Computed values

Within GAM, V2Ru (P4/mmm, tetragonal) is found to have a unit cell volume (Z = 2) of 80.60 Å³ and a volume per atom of 13.43 Å³. Within PBEsol, WC-type MoC is found to have a unit cell volume (2 atoms) of 20.31 Å³. Li2O (P42/mnm, tetragonal) was studied in r2SCAN, where its unit-cell volume (Z = 2) equals 55.98 Å³ and its volume per atom equals 9.330 Å³. YAgSe2 (P212121) was studied in r2SCAN+rVV10, where its volume of the conventional unit cell equals 391.7 Å³, its number of formula units Z equals 4 and its volume per atom equals 24.48 Å³. Within r2SCAN, TiCu2Si (P4/mmm) is found to have a unit cell volume of 51.94 Å³, a number of atoms in the cell of 4 and a volume per atom of 12.98 Å³. Within r2SCAN, PbMo6Se8 (R-3) is found to have a cell volume (hexagonal axes) of 972.0 Å³ and a number of formula units Z of 3. Sn3SiO8 (P-4m2, tetragonal) was studied in PBEsol, where its volume of the unit cell equals 304.5 Å³ and its number of formula units Z equals 1. Y7SbSe5 (Cmcm, orthorhombic) was studied in r2SCAN+rVV10, where its unit cell volume (Z = 4) equals 1303 Å³ and its volume per atom equals 25.05 Å³. SiGe (P3m1) was studied in PBE, where its unit cell volume (6 atoms) equals 131.6 Å³. Within PBEsol, NaBaLaBr6 (P3, trigonal) is found to have a unit cell volume (Z = 1) of 265.4 Å³. Within r2SCAN, Ba7SnTa32O88 (P312) is found to have a unit-cell volume of 1716 Å³ and a number of atoms in the cell of 128. TiRh7 (Fm-3m, cubic) was studied in HSEsol, where its conventional cell volume (Z = 4) equals 425.3 Å³. Within r2SCAN, SrScAs (P4/nmm, tetragonal) is found to have a volume of the unit cell of 178.6 Å³ and a number of formula units Z of 2. Within r2SCAN+rVV10, Rb3PbPu3S8 (R-3m, rhombohedral) is found to have a cell volume V (hexagonal axes, Z = 3) of 1324 Å³ and a volume per atom of 29.43 Å³. Sr9Te2SeC9 (P-62m, hexagonal) was studied in r2SCAN, where its unit cell volume (Z = 1) equals 500.7 Å³ and its volume per atom equals 23.84 Å³. Within PET-MAD-S 1.6 (machine-learned potential), NaSnBi (P63mc, hexagonal) is found to have a unit-cell volume of 197.6 Å³, a number of formula units Z of 2 and a volume per atom of 32.94 Å³. Within PET-MAD-S 1.6 (machine-learned potential), Ga2Al4N3As3 (Cm, monoclinic) is found to have a volume of the conventional unit cell (24 atoms) of 385.5 Å³ and a volume per atom of 16.06 Å³. Within SCAN, W2V2Ge3Si5 (Pm, monoclinic) is found to have a unit cell volume of 162.5 Å³, a number of atoms in the cell of 12 and a volume per atom of 13.54 Å³. ZrTiWN3 (P3m1, trigonal) was studied in PBEsol, where its unit-cell volume (6 atoms) equals 61.75 Å³. InBPAs (R3m, rhombohedral) was studied in WC, where its conventional cell volume (hexagonal axes) equals 217.4 Å³, its number of formula units Z equals 3 and its volume per atom equals 18.12 Å³. Within r2SCAN+rVV10, Y2MnPt3Si4 (P-4m2, tetragonal) is found to have a cell volume (10 atoms) of 165.4 Å³. Mg2ScWS3O3 (P1, triclinic) was studied in PET-OMAD-S (machine-learned potential), where its volume of the unit cell (10 atoms) equals 155.4 Å³. Within r2SCAN+SOC, CaAuLi (Imm2, orthorhombic) is found to have a unit cell volume of 259.5 Å³, a number of formula units Z of 4 and a volume per atom of 21.63 Å³. MgSnO2 (P4/nmm, tetragonal) was studied in r2SCAN+rVV10, where its unit cell volume equals 115.5 Å³ and its number of formula units Z equals 2. AgIn (P-6m2, hexagonal) was studied in MACE-MPA-0 (machine-learned potential), where its volume of the unit cell (Z = 1) equals 42.41 Å³. Hf2TaN3 (P63/mmc) was studied in r2SCAN, where its volume of the unit cell (12 atoms) equals 134.6 Å³. La3Os2O10 (C2/m) was studied in r2SCAN, where its unit cell volume (30 atoms) equals 395.4 Å³ and its volume per atom equals 13.18 Å³. Within MACE-MPA-0 (machine-learned potential), W2NbAl9 (P-1, triclinic) (remark: doubtful) is found to have a unit cell volume (Z = 1) of 175.8 Å³. Within PBEsol, BaCo2GeP (I4mm) is found to have a unit-cell volume of 180.0 Å³, a number of atoms in the cell of 10 and a volume per atom of 18.00 Å³. Within r2SCAN, MgZn3O4 (I4/mmm, tetragonal) is found to have a unit cell volume (16 atoms) of 153.9 Å³ and a volume per atom of 9.620 Å³. Al was studied in PET-OMat-S (machine-learned potential), where its unit-cell volume equals 65.70 Å³ and its number of atoms in the cell equals 4. Within PBE, Bi2TiO5 (Cmc21, orthorhombic) is found to have a cell volume of 522.9 Å³, a number of atoms in the cell of 32 and a volume per atom of 16.34 Å³.